formula; space group; functional; result; measured
IrAgS2; R-3m; PET-OMat-S (machine-learned potential); frequency of the lowest Γ-point optical mode (negative values denote imaginary frequencies) 62.03 1/cm; -
Ni8Co2Mn; C2/m; vdW-DF-cx; "density of states N(E) averaged over approximately E_F ± 0.4 eV 1.291 states/eV per atom; spin polarisation near the Fermi level -40.39 %; max. atomic spin moment m_s 3.044 μB"; -
Ti3C2Bi; P6_3/mmc; DFT-r2SCAN; V/N 13.9 A^3/atom; -
Al3ZnSr3; C2/m; DFT-r2SCAN; "Zn 3d PDOS per atom integrated over occupied states 10; occupied Zn 3d band center relative to the Fermi level -7.30 eV; Al 3p PDOS per atom integrated over occupied states 3.0; occupied Al 3p band center relative to the Fermi level -1.59 eV"; -
Li3Mg5GeBi3; R3m; r²SCAN+rVV10 shifted to the HSE06 gap; "RI at 589 nm (polarization ⊥ c) 4.20; n (E ∥ c, λ = 589 nm) 4.11"; -
Cd4HgSTe4; R3m; DFT-r2SCAN; frequency of the lowest Γ-point optical mode (negative values denote imaginary frequencies) 17.96 1/cm; -
TiFe2O5; C2; r²SCAN+U; ρ 4.73 g/cm3; TiFe2O5 (pseudobrookite, Cmcm): density = 4.39 g/cm³ (calculated from unit cell, X-ray)
scheelite-type CrYO4; -; DFT-HSE06; computed electronic band gap 2.19 eV; -
Nb3Mn8Ga; R3m; DFT-r2SCAN; density of states at the Fermi level 0.72 per eV per atom; -
Al3Ru4Nb; Cmmm; PET-MAD-S 1.6 (machine-learned potential); frequency of the lowest Γ-point optical mode (negative values denote imaginary frequencies) 139.3 1/cm; -
FeYSi; P4/nmm; OFR2; V/N 17.2 A^3/atom; -
HfRh3/InP(001) contact; -; DFT-r2SCAN; interfacial energy -0.29 J/m²; -